PBEsol+DMFT predicts that ZrCr6Ge6 [P6/mmm] has an electronic heat capacity coefficient γ of 34.14 mJ/(mol K²).
PBEsol+DMFT gives L11 CuNi [No. 166] an electronic heat capacity coefficient γ of 9.030 mJ/(mol K²).
PBEsol+DMFT gives CoMn2Ni [No. 123] (remark: not the ground state) an electronic heat capacity coefficient γ of 49.68 mJ/(mol K²).
PBEsol+DMFT gives ZrFe2Si2 [No. 139] an electronic heat capacity coefficient γ of 11.095 mJ/(mol K²).
PBEsol+DMFT gives TiTaAl2 [No. 10] an electronic heat capacity coefficient γ of 9.948 mJ/(mol K²).
PBEsol+DMFT gives Mn2FeCoC4 [No. 82] ([001] axis strained uniaxially by -2.4%) an electronic heat capacity coefficient γ of 28.296 mJ/(mol K²).
PBEsol+DMFT gives Zr2TiGa2(101) [No. 127] (6.6 Å thick) an electronic heat capacity coefficient γ of 13.045 mJ/(mol K²).
PBEsol+DMFT gives Sc3Pd2Ag [No. 123] an electronic heat capacity coefficient γ of 10.434 mJ/(mol K²).
PBEsol+DMFT gives Pd3NiSn2Sb6 [No. 148] ((10-10) in-plane biaxial strain of +0.5%) an electronic heat capacity coefficient γ of 8.36 mJ/(mol K²).
PBEsol+DMFT predicts that NbV2Ge6 [No. 21] ((010) in-plane biaxial strain of -2.25%) has an electronic heat capacity coefficient γ of 17.955 mJ/(mol K²).
PBEsol+DMFT gives corundum-type Ti2O3 [R-3c] (-1.5% uniaxial strain along [1-100]) an electronic heat capacity coefficient γ of 8.615 mJ/(mol K²).
PBEsol+DMFT gives NiCu3 [No. 12] an electronic heat capacity coefficient γ of 7.872 mJ/(mol K²).
PBEsol+DMFT predicts that Ni5CuP [P4/mmm] (on the lattice of Pt5CuP) has an electronic heat capacity coefficient γ of 34.538 mJ/(mol K²).
PBEsol+DMFT gives MnCoB2 [No. 26] an electronic heat capacity coefficient γ of 17.816 mJ/(mol K²).
PBEsol+DMFT predicts that ordered Hf0.75Zr0.25CoNiIn [No. 215] has an electronic heat capacity coefficient γ of 16.656 mJ/(mol K²).
PBEsol+DMFT gives Ru9Mo [P-6m2] an electronic heat capacity coefficient γ of 21.78 mJ/(mol K²).